At the HSE06 level, Na3PO2S2 (Pbca) shows a calculated minimum vertical gap between the valence and conduction bands of 4.65 eV and a calculated electronic band gap Eg with SOC included of 4.64 eV.